{"formula": "CaBiMgO6As", "sg": "Pnma, No. 62", "xc": "r2SCAN+U, scaled to measurement", "Mn²⁺ emission energy (r2SCAN+U) [eV]": 1.65}
{"formula": "C8H16N2O2S2", "sg": "P21/c", "xc": "r2SCAN+rVV10", "electron effective mass along the b axis [m₀]": 1.7, "electron mass parallel to the a-axis [m₀]": 6.9}